Calculated properties

## chalcopyrite MgSiN2 (space group I-42d)
vdW-DF-cx results
volume of the unit cell: 173.7 Å³
number of formula units Z: 4
volume per atom: 10.85 Å³